Crystal & Space group & Theory & Result \\
\hline
orthorhombic Au₂BaSbSe₄ & I222, orthorhombic & hybrid DFT (HSE06) & magnitude of the largest Se magnetic moment within atomic spheres 0.12 μB \\
rhombohedral CrNa₃O₈Sc₃ & R3̄m, rhombohedral & hybrid DFT (HSE06) & magnitude of the largest Cr magnetic moment within atomic spheres 1.73 μB \\
BaReF8 & P4/nmm & hybrid DFT (HSE06) & magnitude of the largest Re magnetic moment within atomic spheres 0.51 μB \\
monoclinic MgNa₂O₄Rh & P2/m, monoclinic & hybrid DFT (HSE06) & magnitude of the largest Rh magnetic moment within atomic spheres 0.58 μB; magnitude of the largest O magnetic moment within atomic spheres 0.12 μB \\
triclinic Fe₂MgO₈P₂ & P1, triclinic & hybrid DFT (HSE06) & magnitude of the largest Fe magnetic moment within atomic spheres 3.46 μB \\
trigonal MnNpO₆Ti & P3̄1c, trigonal & hybrid DFT (HSE06) & magnitude of the largest Mn magnetic moment within atomic spheres 4.32 μB; magnitude of the largest Np magnetic moment within atomic spheres 1.13 μB \\
monoclinic BaCaF₇W & P2₁/c, monoclinic & hybrid DFT (HSE06) & magnitude of the largest W magnetic moment within atomic spheres 1.48 μB \\
trigonal Cl₆CrNa₃ & P3̄1c, trigonal & hybrid DFT (HSE06) & magnitude of the largest Cr magnetic moment within atomic spheres 2.79 μB \\
monoclinic AlCrNa₂O₄ & P2/m, monoclinic & hybrid DFT (HSE06) & magnitude of the largest Cr magnetic moment within atomic spheres 2.47 μB \\
langasite-type Ba₃Co₃O₁₄P₂Te & - & hybrid DFT (HSE06) & magnitude of the largest Co magnetic moment within atomic spheres 2.51 μB \\
monoclinic O₅Sr₂Ti₂ & C2/m, monoclinic & hybrid DFT (HSE06) & magnitude of the largest Ti magnetic moment within atomic spheres 0.53 μB \\
cubic CuO₄Pd₂ & Fd3̄m, cubic & hybrid DFT (HSE06) & magnitude of the largest Pd magnetic moment within atomic spheres 0.37 μB \\
orthorhombic F₆NaRb₂Ti & Immm, orthorhombic & hybrid DFT (HSE06) & magnitude of the largest Ti magnetic moment within atomic spheres 0.72 μB \\
C32H20Cu2Mo4N4O17 & P-1 & hybrid DFT (HSE06) & magnitude of the largest Cu magnetic moment within atomic spheres 0.74 μB \\
monoclinic O₄Pt & C2/m, monoclinic & hybrid DFT (HSE06) & magnitude of the largest O magnetic moment within atomic spheres 0.56 μB \\
cubic F₆MgRb₂V & Fm3̄m, cubic & hybrid DFT (HSE06) & magnitude of the largest V magnetic moment within atomic spheres 2.31 μB \\
monoclinic F₄YbZn & P2₁/c, monoclinic & hybrid DFT (HSE06) & magnitude of the largest Yb magnetic moment within atomic spheres 0.50 μB \\
orthorhombic NbO₅U & P222₁, orthorhombic & hybrid DFT (HSE06) & magnitude of the largest U magnetic moment within atomic spheres 0.86 μB \\
tetragonal O₁₀Rh₃Sr₄ & I4/mmm, tetragonal & hybrid DFT (HSE06) & magnitude of the largest Rh magnetic moment within atomic spheres 0.68 μB; magnitude of the largest O magnetic moment within atomic spheres 0.18 μB \\
tetragonal AgCl₄K₂ & P4/mmm, tetragonal & hybrid DFT (HSE06) & magnitude of the largest Ag magnetic moment within atomic spheres 0.38 μB; magnitude of the largest Cl magnetic moment within atomic spheres 0.13 μB \\
orthorhombic CoFr₂O₄Si & Cmc2₁, orthorhombic & hybrid DFT (HSE06) & magnitude of the largest Co magnetic moment within atomic spheres 2.49 μB \\
monoclinic AgS₂O₆F₂ (silver(II) fluorosulfate) & P2₁/c, monoclinic & hybrid DFT (HSE06) & magnitude of the largest Ag magnetic moment within atomic spheres 0.58 μB \\
trigonal Cl₆MnPuRb & P3̄1c, trigonal & hybrid DFT (HSE06) & magnitude of the largest Pu magnetic moment within atomic spheres 4.71 μB; magnitude of the largest Mn magnetic moment within atomic spheres 4.51 μB \\
monoclinic F₆Ge₂Mn & P2₁/c, monoclinic & hybrid DFT (HSE06) & magnitude of the largest Mn magnetic moment within atomic spheres 4.29 μB \\
monoclinic Ag₃Br₂Cl₆In & C2/m, monoclinic & hybrid DFT (HSE06) & magnitude of the largest Ag magnetic moment within atomic spheres 0.32 μB; magnitude of the largest Br magnetic moment within atomic spheres 0.25 μB \\
orthorhombic Cr₂MgO₆ & Amm2, orthorhombic & hybrid DFT (HSE06) & magnitude of the largest Cr magnetic moment within atomic spheres 0.87 μB; magnitude of the largest O magnetic moment within atomic spheres 0.15 μB \\
rhombohedral CoO₈Pt₃ & R3̄m, rhombohedral & hybrid DFT (HSE06) & magnitude of the largest Co magnetic moment within atomic spheres 1.14 μB \\
tetragonal GeNiOPo & P4/nmm, tetragonal & hybrid DFT (HSE06) & magnitude of the largest Ni magnetic moment within atomic spheres 0.48 μB \\
Ce8TiS17 & C2/m & hybrid DFT (HSE06) & magnitude of the largest Ce magnetic moment within atomic spheres 0.81 μB; magnitude of the largest S magnetic moment within atomic spheres 0.14 μB \\
trigonal BaCaFe₄O₈ & P3̄1m, trigonal & hybrid DFT (HSE06) & magnitude of the largest Fe magnetic moment within atomic spheres 3.71 μB \\
Sr2CoTiO6 & Fm-3m & hybrid DFT (HSE06) & magnitude of the largest Co magnetic moment within atomic spheres 0.97 μB \\
trigonal O₈TlVW₂ & P3̄m1, trigonal & hybrid DFT (HSE06) & magnitude of the largest V magnetic moment within atomic spheres 1.52 μB \\